Simulation summary

* BrCaO in C2/m: r²SCAN (remark: without LO-TO splitting) highest optical phonon frequency at Γ 814 1/cm
* wurtzite MgTe in P6$_3$mc: r²SCAN+rVV10 (remark: without LO-TO splitting) highest optical phonon frequency at Γ 269 1/cm